First-principles data

hexagonal TiMoAlC (space group P-6m2) | DFT-PBEsol | conventional cell volume 105.8 Å³ | number of formula units Z 2
tetragonal LaLuAl2O6 (space group I-42m) | DFT-PBEsol | conventional cell volume (20 atoms) 206.5 Å³
cubic BaFeO3 (space group Pm-3m) | DFT-r2SCAN | conventional cell volume 61.15 Å³ | number of atoms in the cell 5
Ni2Al3 (space group I4/mmm) | rev-vdW-DF2 | conventional cell volume (Z = 2) 126.9 Å³ | volume per atom 12.69 Å³
SrPdH4 (space group Immm) | r2SCAN+rVV10 | conventional cell volume 145.4 Å³ | number of atoms in the cell 12 | volume per atom 12.12 Å³
hexagonal HfC2 (space group P6/mmm) | DFT-PBEsol | conventional cell volume 28.07 Å³ | number of formula units Z 1 | volume per atom 9.357 Å³
hexagonal CaCu3B2 (space group P6/mmm) | DFT (LDA) | conventional cell volume 67.79 Å³ | number of formula units Z 1 | volume per atom 11.30 Å³
hexagonal NaC7Bi3 (space group P6/m) | r2SCAN+rVV10 | conventional cell volume (22 atoms) 377.7 Å³
rhombohedral In3Al2P3Sb2 (space group R3m) | DFT-r2SCAN | conventional cell volume (hexagonal axes) 813.1 Å³ | number of formula units Z 3
tetragonal LaMgSbAs (space group P4/nmm) | DFT-r2SCAN | conventional cell volume (Z = 2) 206.6 Å³
AlB2-type ScB2 (space group P6/mmm) | DFT-HSE06 | conventional cell volume (Z = 1) 29.91 Å³
Ho4Ni10Al21 (space group C2/m) | DFT-r2SCAN | conventional cell volume 1054 Å³ | number of formula units Z 2